DFT results

Task: estimate the HSE06+BSE result for B1 CaO.
Answer: binding energy of the lowest Q = 0 exciton 0.479 eV, E_opt (first bright exciton) 5.208 eV and n at 589 nm including e–h interaction 2.018
Experimentally, it has a refractive index of 1.838 (lime, at 589 nm).

Task: estimate the DFT (r2SCAN) result for the (1 0 -1) surface of Mg4Zr15O34 in #2.
Answer: surface energy γ 1.2 J/m2

Q: What does r²SCAN with HSE06 band edges give for a B_Al center in Al3BC3 in #185 (site 4b at 1/3 2/3 0.03, in the growth that favours it most)?
A: The energy of defect formation with the Fermi level at the gap centre is 1.67 eV.

Task: estimate the DFT (r2SCAN) result for LiSr3As2H in #62.
Answer: ⟨V_Bader⟩(Li) 3.7 Å^3, ⟨V_Bader⟩(Sr) 20.6 Å^3, ⟨V_Bader⟩(As) 46.0 Å^3 and ⟨V_Bader⟩(H) 12.6 Å^3

Task: estimate the SOGGA result for W4CuAgAl6 in #12.
Answer: density of states N(E) averaged over approximately EF ± 0.4 eV 0.542 states/eV per atom

Task: estimate the DFT-LDA result for Zr5CrN6 in C2/m (remark: not the ground state).
Answer: density of states N(E) averaged over approximately EF ± 0.4 eV 0.415 states/eV per atom, spin polarization near the Fermi level 16.58 % and maximum site-projected spin moment 2.263 Bohr magnetons

Q: What does DFT (r2SCAN) give for BaPuO4 in #57?
A: The magnitude of the Pu spin magnetic moment with spin-orbit coupling is 1.71 Bohr magnetons and the total spin moment M_spin with spin–orbit coupling (SOC) is 1.88 μB per formula unit.

Task: estimate the r²SCAN+rVV10 result for C15H13ClN4O in P-1.
Answer: density-of-states mass of conduction electrons 13 m_0, effective density of states for electrons at T = 300 K 1.2e+21 cm⁻³, energy difference between the first and second conduction bands 0.12 eV, mh 6.5 m_0, valence band DOS mass 8.7 m_0 and effective density of states for holes at T = 300 K 6.4e+20 cm⁻³

Q: What does DFT (r2SCAN) give for Y3Mg2In4 in #12?
A: The elastic modulus c46 is 2.3 GPa.

Q: What does r²SCAN+rVV10 give for K2Au2SnS4 in #2?
A: The elastic modulus c45 is 1.5 GPa, the elastic modulus c46 is -0.9 GPa and the elastic modulus c56 is 1.1 GPa.

Q: What does DFT (r2SCAN) give for Fe2Ge3 in #116?
A: The net magnetic moment μ is 0.0 Bohr magnetons per atom.

Task: estimate the r²SCAN+rVV10 result for the Pm-3n V3Sn(100)/Fm-3m Au(111) interface.
Answer: separation work 2.86 J/m2, shortest distance across the interface 2.49 Å and Φ(V3Sn) − Φ(Au) -1.56 eV

Q: What does r²SCAN+rVV10 give for MgSn2GeO4 in #107?
A: The mean atomic volume is 16 Å^3/atom.

Task: estimate the hybrid DFT (HSE06) result for α-Sn in #227.
Answer: density of states N(E) averaged over approximately EF ± 0.2 eV 0.009 states/eV per atom

Task: estimate the r²SCAN+rVV10 result for SnGeS2 in Pmc21 (at 300 K).
Answer: frequency ω at which the normalized cumulative κL reaches 50% 47 cm⁻¹ and frequency ω at which the normalized cumulative κL reaches 90% 119 cm⁻¹

Q: What does r²SCAN+rVV10 give for Ge2TeI2 in #166?
A: The energy spacing of the two uppermost valence bands is 1.00 eV.

Q: What does GW (G₀W₀@PBE) give for SnSSe in #186 (+3% biaxial strain in the (0001) plane, other dimensions held)?
A: The calculated minimum vertical band gap is 1.552 eV.

Task: estimate the hybrid DFT (HSE06) result for Zr2IrNi3 in #166.
Answer: minimum optical phonon frequency ω_min at the Γ point (imaginary modes negative) 50.33 cm⁻¹

Q: What does HSE06+SOC give for electrons in AgIn2AsTe2 in I-4m2?
A: The largest ratio of power factor to scattering time at 300 K is 0.78 ×10¹⁰ W/(m K² s), the largest ratio of power factor to scattering time at 600 K is 2.3 ×10¹⁰ W/(m K² s) and the largest ratio of power factor to scattering time at 900 K is 6.9 ×10¹⁰ W/(m K² s).

Task: estimate the r²SCAN+rVV10 with HSE06 band edges result for Fe on W's site in 2H-WS2 in P63/mmc (in the growth that favours it most).
Answer: E_f(q = +2, EF = E_VBM) 2.61 eV, E_f(q = +1, EF = E_VBM) 2.23 eV, E_f(q = 0, EF = E_VBM) 2.44 eV, E_f(q = -1, EF = E_VBM) 3.01 eV, E_f(q = -2, EF = E_VBM) 4.35 eV and E_f(q = -3, EF = E_VBM) 5.90 eV

Task: estimate the SevenNet-l3i5 (machine-learned potential) result for Mo3GeSi5 in #107.
Answer: incompressibility 204 GPa

Q: What does r²SCAN+rVV10 with HSE06 band edges give for F-43m InSb(110) on Pnma YF3(111)?
A: The valence band step from YF3 to InSb is 5.91 eV and the conduction band step from YF3 to InSb is -4.32 eV.

Task: estimate the DFT (r2SCAN) result for CdHgZn2Se4 in Cm (-1% uniaxial strain along [100]).
Answer: minimum optical phonon frequency ω_min at the Γ point (imaginary modes negative) 23.35 cm⁻¹

Task: estimate the r²SCAN+rVV10 result for Cs2LaPuSe4 in #10.
Answer: magnetisation μ0M 0.21 T